DFT results

compound	space group	case	theory	result
TiCrRuAl	F-43m, no. 216	99Ru nuclear gamma resonance (NGR) spectrum	r2SCAN	isomer shift against Ru metal (Ru) -0.18 mm/s; quadrupole coupling (Ru) 0.00 mm/s
LaRu<sub>2</sub>RhB<sub>2</sub>	Cmmm, no. 65	99Ru nuclear gamma resonance (NGR) spectrum	r2SCAN	isomer shift against Ru metal (Ru) -0.22 mm/s; quadrupole coupling (Ru) 0.53 mm/s; field gradient Vzz (Ru) 6.84 ×10²¹ V/m²; field gradient's asymmetry (Ru) 0.45